Simulation summary

| formula | space group | system | functional | remark | result | expt. |
|---|---|---|---|---|---|---|
| MgAgAs-type LuNiSb | - | - | r²SCAN | - | largest linear electro-optic coefficient 2.77 pm/V; largest product of the cubed refractive index and the Pockels coefficient 190 pm/V; maximum electro-optic figure of merit n³r/ε (ε along the field) 9.66 pm/V; refraction index 4.094 | - |
| C10H12N8S2Zn | C2/c | - | r²SCAN+rVV10 | - | n-type DOS effective mass 7.7 m_0; effective density of states in the conduction band at 300 K 5.4e+20 cm^-3; energy separation between the two lowest conduction bands 0.00 eV; m<sub>h</sub>* 34 m_0; m<sub>dh</sub>* 17 m_0; 300 K effective density of valence-band states N<sub>V</sub> 1.8e+21 cm^-3 | - |
| triclinic C<sub>18</sub>H<sub>32</sub>N<sub>4</sub>O<sub>4</sub> | No. 2 | - | r²SCAN+rVV10 | - | E_above_hull 81 meV atom⁻¹; energy of cohesion 4.52 eV/atom; calculated density 1.26 g/cc | - |
| monoclinic MgCdO<sub>2</sub> | No. 8 | Al<sub>Mg</sub> center, 2a site (0.26, 0, 0.76), most favorable growth conditions for the defect | r²SCAN with HSE06 band edges | Its formation energy is below zero at every Fermi level, so either the crystal takes up this defect in bulk, or a competing phase that would limit it isn't listed | defect formation energy E^f for a mid-gap Fermi level -1.43 eV | - |
| tetragonal Ni<sub>7</sub>InAs<sub>2</sub> | No. 139 | - | r²SCAN | - | calculated density 8.66 g/cc; energy relative to the most stable decomposition products 23 meV atom⁻¹; energy of cohesion 4.24 eV/atom; N(E<sub>F</sub>) 0.53 per eV per atom | - |
| AgNb3VS8 | R3m | - | r²SCAN+rVV10 | the magnetic order is undecided | maximum local moment m<sub>max</sub> 1.02 μB; saturation magnetic polarisation J<sub>s</sub> 0.10 T; absolute spin polarisation at the Fermi level 27 %; ferromagnetic stabilization energy relative to the lowest competing magnetic order 0.0 meV per magnetic atom | - |
| tetragonal Fr<sub>2</sub>TaOCl<sub>5</sub> | No. 107 | - | r²SCAN+rVV10 shifted to the HSE06 gap | - | refractive index for 589 nm light polarised normal to the c axis 1.83; refractive index along the c axis at 589 nm 1.81 | - |
| tetragonal Pd<sub>7</sub>CuAs<sub>2</sub> | No. 139 | - | r²SCAN | - | unscreened Drude plasma energy 4.75 eV; minimum principal-axis bare plasma energy ħω_p,min 4.24 eV; LSPR quality factor −ε′/ε″ (λ = 633 nm) 0.27; fraction of incident sunlight absorbed by an opaque specimen 36 %; visible light transmittance of a 10 nm film 29 %; width of the energy range where the principal components of Re ε differ in sign 0.00 eV | - |
| SrP2O6 | P21/c | electrons | r²SCAN+SOC | - | S at carrier concentration 1e+18 cm⁻³ and T = 600 K -498 μV K⁻¹; S at carrier concentration 1e+19 cm⁻³ and T = 600 K -303 μV K⁻¹; S at carrier concentration 1e+20 cm⁻³ and T = 600 K -129 μV K⁻¹ | - |
| hexagonal AuCuIn<sub>2</sub> | No. 187 | - | BEEF-vdW | - | formation energy 0.04 eV/atom | - |
| monoclinic Ga<sub>4</sub>SnS<sub>7</sub> | No. 7 | at the r2SCAN geometry | G₀W₀@r²SCAN, plus r²SCAN's shift by spin-orbit coupling | - | theoretical E<sub>g</sub> (direct) 3.94 eV | band gap 3.1 eV (monoclinic) |
| orthorhombic AcMgH<sub>5</sub> | No. 63 | - | r²SCAN | - | formation energy -0.49 eV/atom | - |
| CuZnGa4 | I4/mcm | - | r²SCAN | - | EFG tensor eigenvalue V<sub>zz</sub> for Cu -0.57 ×10²¹ V/m²; (V<sub>xx</sub> − V<sub>yy</sub>)/V<sub>zz</sub> at the Cu site 0.00; magnitude of the Cu quadrupole coupling constant 3.01 MHz; Cu NQR frequency ν<sub>NQR</sub> (highest line) 1.51 MHz; EFG tensor eigenvalue V<sub>zz</sub> for Zn -4.76 ×10²¹ V/m²; (V<sub>xx</sub> − V<sub>yy</sub>)/V<sub>zz</sub> at the Zn site 0.00 | - |
| orthorhombic FeNi<sub>8</sub> | No. 65 | - | r²SCAN | - | total magnetic moment per atom 0.99 μB per atom | - |
| orthorhombic HfCrB<sub>4</sub> | No. 65 | - | r²SCAN | - | 5d orbital population per Hf atom (occupied states) 2.9; normalized first moment of the occupied Hf 5d projected density of states about E<sub>F</sub> -4.50 eV; 3d orbital population per Cr atom (occupied states) 5.1; normalized first moment of the occupied Cr 3d projected density of states about E<sub>F</sub> -3.00 eV; 2p orbital population per B atom (occupied states) 2.5; normalized first moment of the occupied B 2p projected density of states about E<sub>F</sub> -5.62 eV | - |
| BaAg2SiTe2Se2 | C2 | - | r²SCAN+SOC | The undoped crystal's own electrons and holes change the coefficient by 10 μV/K or more up to 10¹⁸ per cm³ at 600 K and up to 10¹⁹ at 900 K, and the second set's often at heavier doping and lower temperature too. Those values hang on the gap, and on giving electrons and holes the same relaxation time. r2SCAN usually makes a gap too narrow. HSE06 gives these bands a gap of 0.93 eV | undoped Seebeck coefficient at 300 K in the density-of-states scattering model 195 μV K⁻¹; undoped Seebeck coefficient at 600 K in the density-of-states scattering model 109 μV K⁻¹; undoped Seebeck coefficient at 900 K in the density-of-states scattering model 89 μV K⁻¹ | - |
| rhombohedral FePt<sub>2</sub>Ag | No. 166 | - | r²SCAN+SOC | - | Fe orbital magnetic moment (spin quantization axis along c) 0.082 μB | - |
| rhombohedral BaS<sub>2</sub>O<sub>6</sub> | No. 146 | - | r²SCAN+D3(BJ) | - | formation energy -1.91 eV/atom | - |
| trigonal Co<sub>7</sub>Ni<sub>2</sub> | No. 162 | - | r²SCAN | - | d<sub>NN</sub>(Co–Co) 2.46 Å; Co–Ni nearest-neighbor distance 2.47 Å | - |
| trigonal CsGeO<sub>6</sub>Cl | No. 149 | - | HSE | - | formation energy -0.46 eV/atom | - |
| pyroxene-type FeGeO<sub>3</sub> | - | - | r²SCAN+U | - | root-mean-square displacement of Fe along one axis at 298 K 0.078 Å; root-mean-square displacement of Ge along one axis at 298 K 0.067 Å; root-mean-square displacement of O along one axis at 298 K 0.083 Å | - |
| La4GeAsTe2 | P2/m | -1% biaxial strain in the (010) plane | r²SCAN | - | average volume per atom 32.0 Å^3/atom | - |
| Ta2Nb2Pt | Cm | - | BEEF-vdW | - | electronic DOS in a window of about ±0.2 eV centered on the Fermi energy 0.843 states/eV per atom | - |
| orthorhombic La<sub>2</sub>IrPd | No. 38 | - | PET-OMat-S (machine-learned potential) | - | lowest optical phonon frequency at Γ (imaginary shown as negative) 59.39 cm^-1 | - |